r2SCAN predicts that Rb₂Al₂BiAsH₂ [Pm] has a volume of the unit cell of 624.3 Å³, a number of atoms in the cell of 24 and a volume per atom of 26.01 Å³.
LDA predicts that NbFeSb (niobium iron antimonide) [F-43m] has a volume of the unit cell of 199.9 Å³ and a number of formula units Z of 4.
SevenNet-l3i5 (machine-learned potential) gives GaAlNP [P3m1] a volume of the unit cell of 63.21 Å³ and a number of formula units Z of 1.
r2SCAN+D3(BJ) predicts that In₅GaAs₂Sb₄ [Cm] has a volume of the unit cell of 751.4 Å³ and a number of formula units Z of 2.
PBEsol predicts that Y₃Al₅N₈ [Cm] has a volume of the unit cell (32 atoms) of 413.4 Å³ and a volume per atom of 12.92 Å³.
PBEsol gives InBr (indium(I) bromide) [Cmcm] a volume of the unit cell of 241.3 Å³ and a number of formula units Z of 4.
rVV10 gives Nb2ZrSe6 [C2/m] a volume of the unit cell (18 atoms) of 436.8 Å³ and a volume per atom of 24.27 Å³.
HSE06+D3 gives Zn2TeSe [I-42d] a volume of the unit cell (16 atoms) of 395.8 Å³.
MACE-MPA-0 (machine-learned potential) predicts that B₂AlP₃ [P3m1] has a volume of the unit cell of 171.7 Å³, a number of atoms in the cell of 12 and a volume per atom of 14.31 Å³.
PBE+U predicts that Ag₄NiO₃ [C2/c] has a volume of the unit cell (32 atoms) of 488.0 Å³ and a volume per atom of 15.25 Å³.
SevenNet-0 (machine-learned potential) predicts that RuGaO₃ [R-3] has a volume of the unit cell (hexagonal axes) of 312.8 Å³ and a number of atoms in the cell of 30.
r2SCAN gives InP₃O₉ (indium metaphosphate) [Cc] a volume of the unit cell of 692.1 Å³ and a number of formula units Z of 4.
r2SCAN predicts that KLiBeH4 [Pnma] has a volume of the unit cell (28 atoms) of 365.4 Å³.
r2SCAN predicts that Cu2Ru2O5 [P1] has a volume of the unit cell (Z = 2) of 200.3 Å³.
PBEsol gives Sn₂Te [C2/m] a volume of the unit cell of 716.3 Å³ and a number of formula units Z of 8.
SevenNet-0 (machine-learned potential) gives YScGe₂ [Pm] a volume of the unit cell (Z = 1) of 84.78 Å³ and a volume per atom of 21.20 Å³.
PBEsol predicts that Li₃Ag [Pm-3m] has a volume of the unit cell of 64.68 Å³ and a number of formula units Z of 1.
r2SCAN predicts that Cu₃Sn [Cmcm] has a volume of the unit cell of 897.9 Å³, a number of atoms in the cell of 64 and a volume per atom of 14.03 Å³.
r2SCAN+rVV10 predicts that K₂MgBeP₂ [Ibam] has a volume of the unit cell of 523.4 Å³ and a number of formula units Z of 4.
r2SCAN predicts that Cu₂Pt₃O₈ [P-1] has a volume of the unit cell of 149.4 Å³ and a number of formula units Z of 1.
r2SCAN predicts that Rb₂Pd₃S₄ [Fmmm] has a volume of the unit cell of 900.0 Å³ and a number of formula units Z of 4.
PBEsol predicts that CoSe2 [C2/m] has a volume of the unit cell of 297.2 Å³, a number of formula units Z of 6 and a volume per atom of 16.51 Å³.
PET-OMat-S (machine-learned potential) gives TaIr [I41/amd] a volume of the unit cell of 129.7 Å³, a number of formula units Z of 4 and a volume per atom of 16.21 Å³.
r2SCAN gives SrPtZn [P6₃/mmc] a volume of the unit cell (Z = 2) of 141.0 Å³.
HISS predicts that ZrRhGa [Pnma] has a volume of the unit cell of 201.8 Å³ and a number of formula units Z of 4.
LDA predicts that YInGe₂O₇ [C2] has a volume of the unit cell (22 atoms) of 288.4 Å³.
r2SCAN predicts that RuP₃ [Pnma] has a volume of the unit cell (16 atoms) of 249.8 Å³.
MACE-MPA-0+D3(BJ) (machine-learned potential) gives InGaSSe [P63mc] a volume of the unit cell (8 atoms) of 209.7 Å³.
LDA gives KIBr₂ [P6₃/mmc] a volume of the unit cell of 350.3 Å³ and a number of atoms in the cell of 8.
HSE06 predicts that LaYO3 [C2/m] has a volume of the unit cell (Z = 4) of 299.7 Å³.
PET-OMat-S (machine-learned potential) predicts that PtCoNi₂Si₂ [P4mm] has a volume of the unit cell (6 atoms) of 72.95 Å³ and a volume per atom of 12.16 Å³.
r2SCAN gives Pd₈CuAu₃ [P1] a volume of the unit cell (12 atoms) of 183.8 Å³ and a volume per atom of 15.32 Å³.